Task: estimate the rSCAN result for TiW3CN3 [P3m1].
Answer: density of states within about 0.2 eV of the Fermi level 0.418 states/eV per atom

Q: What does PBEsol+SOC give for L21 Co2MnSi (+1.2% biaxial strain in the (001) plane)?
A: The density of states within about 0.2 eV of the Fermi level is 0.303 states/eV per atom, the largest spin moment on one atom is 2.945 μB and the largest orbital moment on one atom, in size is 0.027 μB.
In experiments on unstrained Co2MnSi (L21, Fm-3m), the ordered moment is 3.6 μB (for Mn).

Task: estimate the optB86b-vdW result for the AlCoGe (100) surface [P4/nmm] (5.8 Å film).
Answer: density of states within about 0.2 eV of the Fermi level 0.797 states/eV per atom, spin polarisation near the Fermi level -15.09 % and largest spin moment on one atom 0.244 μB

Task: estimate the DFT-LDA result for Cr4NbTi [F-43m].
Answer: density of states within about 0.2 eV of the Fermi level 0.686 states/eV per atom